According to r2SCAN, Li2PdO2 (space group Immm) has an rms displacement of Li along the a axis at 298 K of 0.112 Å, a u_rms(Li) along b at 298 K of 0.095 Å, an rms vibrational amplitude of lithium in the c direction at 298 K of 0.115 Å, an rms displacement of Pd along the a axis at 298 K of 0.057 Å, a u_rms(Pd) along b at 298 K of 0.084 Å and an rms vibrational amplitude of palladium in the c direction at 298 K of 0.066 Å.